First-principles data

[vdW-DF-C09] Pt2Cu3 (R-3m), (0001) in-plane biaxial strain of +2.4%, no out-of-plane cell relaxation: density of electronic states g(E) within roughly 0.2 eV on either side of the Fermi level = 0.396 states/eV per atom, ΔE vs. the undeformed cell = 22.95 meV atom⁻¹, mean in-plane stress (negative in compression) = 10.66 GPa